We ran PET-OMAD-S (machine-learned potential) on eta-AuSn4 (space group Ccce) (+0.8% uniaxial strain along [100]) and found that its softest optical mode frequency at q = 0 (negative if unstable) is 32.27 cm^-1.
We ran SevenNet-l3i5 (machine-learned potential) on AuRhS2 (space group R-3m) and found that its softest optical mode frequency at q = 0 (negative if unstable) is 66.15 cm^-1.
We ran DFT-HSE06 on SrPdPt2O6 (space group Cmmm) (+4.5% biaxial strain in the (100) plane) and found that its softest optical mode frequency at q = 0 (negative if unstable) is 108.5 cm^-1.
When Ba2Sb2O7 (space group Imma) is calculated with DFT-PBEsol, the softest optical mode frequency at q = 0 (negative if unstable) is 40.65 cm^-1.
When Ni2Sn (space group Fd-3m) is calculated with DFT (LDA), the softest optical mode frequency at q = 0 (negative if unstable) is -86.01 cm^-1.
We ran DFT (LDA) on NaCaP (space group P-62m) and found that its softest optical mode frequency at q = 0 (negative if unstable) is 136.0 cm^-1.
We ran DFT-r2SCAN on Pt2CoAl3 (space group P4/mmm) and found that its softest optical mode frequency at q = 0 (negative if unstable) is 52.43 cm^-1.
We ran DFT-PBEsol on SrGeSeO6 (space group P312) and found that its softest optical mode frequency at q = 0 (negative if unstable) is 125.9 cm^-1, its average electronic part of the relative permittivity is 3.594, its orientationally averaged refractive index in the long-wavelength limit is 1.896 and its birefringence n∥ − n⊥ relative to the optic axis is -0.184.
We ran SevenNet-0 (machine-learned potential) on ZnHg2S3 (space group Cc) and found that its softest optical mode frequency at q = 0 (negative if unstable) is 29.72 cm^-1.
We ran DFT-r2SCAN on TaTi2SiC4 (space group P3m1) (at 4.5 GPa) and found that its softest optical mode frequency at q = 0 (negative if unstable) is 92.33 cm^-1.
We ran DFT-r2SCAN on Mg2NbPd3 (space group P4/mmm) and found that its softest optical mode frequency at q = 0 (negative if unstable) is 83.93 cm^-1.
When Ba4ZnCuO6 (space group C2/m) is calculated with DFT-PBEsol, the softest optical mode frequency at q = 0 (negative if unstable) is 72.09 cm^-1.
When cubic rubidium calcium chloride is calculated with DFT-r2SCAN, the softest optical mode frequency at q = 0 (negative if unstable) is 22.90 cm^-1.
We ran PET-MAD-S 1.6 (machine-learned potential) on RbBa2O6At (space group R-3) and found that its softest optical mode frequency at q = 0 (negative if unstable) is 62.14 cm^-1.
When WAl3 (space group Pm-3m) is calculated with HISS+SOC, the softest optical mode frequency at q = 0 (negative if unstable) is 193.4 cm^-1.
We ran PET-MAD-S 1.6 (machine-learned potential) on TaPt2 (space group Immm) (+3.6% shear strain between [100] and [010]) and found that its softest optical mode frequency at q = 0 (negative if unstable) is 98.35 cm^-1.
When ordered Mg0.8Hg0.2O (space group C2/m) is calculated with PET-MAD-S 1.6 (machine-learned potential), the softest optical mode frequency at q = 0 (negative if unstable) is 82.87 cm^-1, the orientation-averaged phonon thermal conductivity at 300 K is 3.862 W m-1 K-1 and the isotropic average of the lattice thermal conductivity tensor at 300 K in the absence of isotopic disorder is 3.898 W m-1 K-1.
When Sr4AsBiO (space group I4mm) is calculated with MACE-MPA-0+D3(BJ) (machine-learned potential), the softest optical mode frequency at q = 0 (negative if unstable) is 59.53 cm^-1.
We ran DFT-PBEsol on MgCu2In2S5 (space group Cm) and found that its softest optical mode frequency at q = 0 (negative if unstable) is 45.56 cm^-1.
We ran DFT-PBEsol on ordered GaP0.125As0.875 (space group R3m) and found that its softest optical mode frequency at q = 0 (negative if unstable) is 31.54 cm^-1, its orientation-averaged phonon thermal conductivity at 300 K is 27.52 W m-1 K-1, its in-plane (⊥ c) lattice thermal conductivity at 300 K is 29.46 W m-1 K-1, its κL along the c axis at 300 K is 23.64 W m-1 K-1 and its isotropic average of the lattice thermal conductivity tensor at 300 K in the absence of isotopic disorder is 27.98 W m-1 K-1.
We ran DFT-PBEsol on CoN (cobalt mononitride) (space group F-43m) (-4.5% uniaxial strain along [110], other dimensions held) and found that its softest optical mode frequency at q = 0 (negative if unstable) is 674.8 cm^-1.
We ran DFT-HSE06 on ordered In0.2Ga0.6Al0.2N (space group R3m) (-1.6% biaxial strain in the (0001) plane) and found that its softest optical mode frequency at q = 0 (negative if unstable) is 69.46 cm^-1.
When ordered Rb0.5K0.5ZnP (space group P-3m1) is calculated with DFT-PBEsol, the softest optical mode frequency at q = 0 (negative if unstable) is 58.12 cm^-1, the orientation-averaged phonon thermal conductivity at 300 K is 3.835 W m-1 K-1, the in-plane (⊥ c) lattice thermal conductivity at 300 K is 5.101 W m-1 K-1, the κL along the c axis at 300 K is 1.303 W m-1 K-1 and the isotropic average of the lattice thermal conductivity tensor at 300 K in the absence of isotopic disorder is 3.994 W m-1 K-1.
We ran DFT-PBEsol on Co2NbSi2 (space group I4/mmm) and found that its softest optical mode frequency at q = 0 (negative if unstable) is 151.5 cm^-1.
We ran SevenNet-l3i5 (machine-learned potential) on LiZn2GaSe4 (space group I-42m) and found that its softest optical mode frequency at q = 0 (negative if unstable) is 66.10 cm^-1.
When Ag7Sn (space group Fm-3m) is calculated with HSE12, the softest optical mode frequency at q = 0 (negative if unstable) is 65.95 cm^-1.
When Ac4Se3STe2 (space group Cm) (-0.5% uniaxial strain along [010]) is calculated with DFT-PBEsol, the softest optical mode frequency at q = 0 (negative if unstable) is 38.73 cm^-1.
When SiS2 (silicon disulfide) (space group Ibam) is calculated with DFT-r2SCAN, the softest optical mode frequency at q = 0 (negative if unstable) is -61.14 cm^-1.
When ordered Ga0.75Al0.25P0.75Sb0.25 (space group Amm2) is calculated with MACE-MPA-0 (machine-learned potential), the softest optical mode frequency at q = 0 (negative if unstable) is 60.08 cm^-1.
When AlZn3 (space group R-3m) is calculated with PET-OMat-S (machine-learned potential), the softest optical mode frequency at q = 0 (negative if unstable) is 89.96 cm^-1.
When SrCu2Sn2 (space group C2/m) (+1% uniaxial strain along [001]) is calculated with DFT-PBEsol, the softest optical mode frequency at q = 0 (negative if unstable) is 95.06 cm^-1.
When TiTaCu (space group P4/nmm) (at 3 GPa) is calculated with DFT-PBEsol, the softest optical mode frequency at q = 0 (negative if unstable) is 102.0 cm^-1.